crystal & space group & method & result \\
\hline
B1 CaPo & - & PBEsol, with the gap widened to HSE06's & electronic permittivity with the gap widened to HSE06's 6.9; static permittivity with the gap widened to HSE06's 13.8 \\
SnPdMg2 & P63/mmc, hexagonal & r2SCAN meta-GGA & states at the Fermi level per eV per atom of its element (Pd 4d) 0.10; states at the Fermi level per eV per atom of its element (Sn 5s) 0.025; states at the Fermi level per eV per atom of its element (Sn 5p) 0.39 \\